{"compound": "Bi3Se4Br", "space_group": "C2/m", "method": "r2SCAN+rVV10", "electron mass parallel to the b-axis [m₀]": 0.20, "me* at 20° from [101] [m₀]": 0.68, "me* at 12° from [10−1] [m₀]": 1.3}
{"compound": "LaScAs2O8", "space_group": "P-3m1", "method": "r²SCAN", "me* (∥ ab) [m₀]": 0.94, "electron mass parallel to the c-axis [m₀]": 7.0}
{"compound": "Cs2MoBr5Cl", "space_group": "Fmm2", "method": "r2SCAN+U+rVV10", "effective electron mass in the a direction [m₀]": 1.3, "electron mass parallel to the c-axis [m₀]": 1.3}
{"compound": "Ir6Ba7O19", "space_group": "C2/m", "method": "r²SCAN", "electron mass parallel to the b-axis [m₀]": 1.2, "effective electron mass in the a direction [m₀]": 6.9}
{"compound": "C9H11N3O2S", "space_group": "P-1", "method": "r2SCAN+rVV10", "me* at 11° from [11−1] [m₀]": 1.4, "me* at 4° from [1−1−1] [m₀]": 2.2, "electron m* at 25° relative to the a axis [m₀]": 4.0}
{"compound": "AgFe2F8", "space_group": "C2/m", "method": "r2SCAN+U", "effective electron mass in the a direction [m₀]": 2.7, "electron mass parallel to the b-axis [m₀]": 5.8}
{"compound": "CdMg2O3", "space_group": "Cc", "method": "r²SCAN", "me* at 2° from the (100) plane normal [m₀]": 0.32, "effective electron mass m*e (⊥ to that direction) [m₀]": 0.33}
{"compound": "Au2PtF6", "space_group": "P2_1/c", "method": "r2SCAN+rVV10", "electron mass parallel to the b-axis [m₀]": 1.2, "me* at 3° from the (100) plane normal [m₀]": 1.9, "me* at 3° from c [m₀]": 7.1}
{"compound": "RuMgLi2O4", "space_group": "P2/m", "method": "r²SCAN", "me* at 4° from c [m₀]": 2.3, "me* at 4° from the (100) plane normal [m₀]": 4.6, "electron mass parallel to the b-axis [m₀]": 5.2}
{"compound": "Fe4Nd2Ba2O11", "space_group": "Cmmm", "method": "r2SCAN+U", "electron mass parallel to the b-axis [m₀]": 1.6, "effective electron mass in the a direction [m₀]": 2.4, "electron mass parallel to the c-axis [m₀]": 2.7}
{"compound": "CeS2Cl5", "space_group": "P1", "method": "r2SCAN+rVV10", "electron m* at 22° relative to the a axis [m₀]": 1.5, "me* at 4° from [10−1] [m₀]": 2.1, "effective electron mass at 3° to the b* axis [m₀]": 20}
{"compound": "NiTb2BaO5", "space_group": "Immm", "method": "r2SCAN+U", "electron mass parallel to the c-axis [m₀]": 0.56, "electron mass parallel to the b-axis [m₀]": 0.95, "effective electron mass in the a direction [m₀]": 1.0}
{"compound": "GaKH3BP2O10", "space_group": "C2/c", "method": "r²SCAN", "me* at 4° from c [m₀]": 0.46, "electron mass parallel to the b-axis [m₀]": 0.51, "me* at 4° from the (100) plane normal [m₀]": 0.71}
{"compound": "MoKOCl4", "space_group": "P2_1/c", "method": "r2SCAN+U+rVV10", "effective electron mass in the a direction [m₀]": 6.7, "electron mass parallel to the b-axis [m₀]": 11}
{"compound": "praseodymium arsenate", "space_group": "I4_1/a", "method": "r²SCAN", "me* (∥ ab) [m₀]": 0.75, "electron mass parallel to the c-axis [m₀]": 1.6}
{"compound": "ReF5", "space_group": "C2/c", "method": "r2SCAN+rVV10", "effective electron mass in the a direction [m₀]": 9.8, "electron mass parallel to the b-axis [m₀]": 15}